Within CHGNet 0.3.0 (machine-learned potential), SrCaRu2O6 in P4/mmm is found to have a conventional cell volume of 123.8 Å³, a number of formula units Z of 1 and a volume per atom of 12.38 Å³.
Within r2SCAN, Fe in Fm-3m (remark: doubtful) is found to have a conventional cell volume of 39.71 Å³, a number of atoms in the cell of 4 and a volume per atom of 9.928 Å³.
the magnesium scandium indium chloride MgScInCl6 in P-31c was studied in r2SCAN+rVV10, where its conventional cell volume (Z = 2) equals 495.9 Å³.
Cr2SnGe in P-3m1 was studied in r2SCAN, where its conventional cell volume (64 atoms) equals 1331 Å³ and its volume per atom equals 20.80 Å³.
Within PBE, Cd5STe4 in R3m is found to have a conventional cell volume (hexagonal axes) of 1028 Å³ and a number of formula units Z of 3.
Within PBEsol, Al2Ga3P4As in Cm is found to have a conventional cell volume of 414.6 Å³ and a number of formula units Z of 2.
Within PBE, the tantalum vanadium boride TaV2B6 in P6/mmm is found to have a conventional cell volume (Z = 1) of 74.79 Å³.
Within LDA, MnO3Cl in Cmc21 (remark: doubtful: it relaxed to a cell whose proportions differ from the given one's by over 8%) is found to have a conventional cell volume of 286.5 Å³ and a number of atoms in the cell of 20.
the chromium aluminum gallium nitride Cr6AlGaN2 in Fm-3m was studied in HSE06, where its conventional cell volume equals 429.5 Å³ and its number of formula units Z equals 4.
the barium hafnium sulfide BaHfS2 in R3m was studied in PBEsol, where its conventional cell volume (hexagonal axes, Z = 3) equals 354.9 Å³.
GeSi6C in R3m was studied in GFN1-xTB (tight binding), where its conventional cell volume (hexagonal axes) equals 476.9 Å³ and its number of formula units Z equals 3.
Within MACE-MPA-0 (machine-learned potential), NiCsP3O9 in R3 is found to have a conventional cell volume (hexagonal axes) of 696.2 Å³ and a number of formula units Z of 3.
wurtzite AlAs was studied in PET-MAD-S 1.6 (machine-learned potential), where its conventional cell volume equals 91.80 Å³ and its number of atoms in the cell equals 4.
CdRb2GeTe4 in I-42m was studied in r2SCAN+rVV10, where its conventional cell volume (16 atoms) equals 557.0 Å³.
Within r2SCAN, In2B2N3As in Imm2 is found to have a conventional cell volume of 213.3 Å³ and a number of formula units Z of 2.
Within PBEsol, the aluminum oxide AlO in Imm2 is found to have a conventional cell volume of 117.4 Å³, a number of atoms in the cell of 8 and a volume per atom of 14.67 Å³.
1T-TaSe2 was studied in r2SCAN, where its conventional cell volume equals 69.72 Å³ and its number of formula units Z equals 1.
the zirconium sulfide ZrS2 in Pca2_1 was studied in PET-OMAD-S (machine-learned potential), where its conventional cell volume (12 atoms) equals 233.6 Å³ and its volume per atom equals 19.46 Å³.
Sc5S2 in C2/c was studied in r2SCAN+rVV10, where its conventional cell volume equals 562.0 Å³ and its number of atoms in the cell equals 28.
Within LDA, zinc-blende SiGe is found to have a conventional cell volume (8 atoms) of 167.5 Å³.
the zinc manganese oxide ZnMn2O3 in Cc was studied in r2SCAN, where its conventional cell volume (24 atoms) equals 301.4 Å³.
Within r2SCAN, SnLaO2Br in Cm is found to have a conventional cell volume of 638.3 Å³ and a number of atoms in the cell of 30.
the iron cobalt germanide Fe2Co3Ge in P-3m1 was studied in PBEsol, where its conventional cell volume equals 67.02 Å³ and its number of atoms in the cell equals 6.
the strontium cadmium oxide Sr2CdO3 in I4/mmm was studied in HSE06, where its conventional cell volume equals 190.6 Å³ and its number of atoms in the cell equals 12.
Within MACE-MPA-0 (machine-learned potential), A15 IrV3 is found to have a conventional cell volume of 107.4 Å³ and a number of atoms in the cell of 8.
Zr4Ir2N in Fd-3m was studied in r2SCAN, where its conventional cell volume equals 1917 Å³, its number of formula units Z equals 16 and its volume per atom equals 17.12 Å³.
intermetallic Ba3La6CoNi2 in P-31m was studied in MACE-MPA-0 (machine-learned potential), where its conventional cell volume equals 448.2 Å³ and its number of formula units Z equals 1.
intermetallic Li2AgIn in F-43m was studied in r2SCAN, where its conventional cell volume equals 280.2 Å³ and its number of atoms in the cell equals 16.
the cesium barium lead fluoride CsBa2Pb3F11 in Cm was studied in r2SCAN, where its conventional cell volume equals 702.1 Å³, its number of formula units Z equals 2 and its volume per atom equals 20.65 Å³.
Within r2SCAN, the strontium gallium germanide SrGa2Ge2 in P-3m1 is found to have a conventional cell volume of 116.0 Å³, a number of atoms in the cell of 5 and a volume per atom of 23.20 Å³.
Within HSE06, the sodium yttrium scandium telluride Na2YScTe4 in P2/m is found to have a conventional cell volume (Z = 1) of 242.5 Å³.
Within MACE-MPA-0 (machine-learned potential), NbAsBr in Cm (remark: doubtful: it relaxed to a cell whose proportions differ from the given one's by over 8%) is found to have a conventional cell volume (Z = 6) of 428.5 Å³.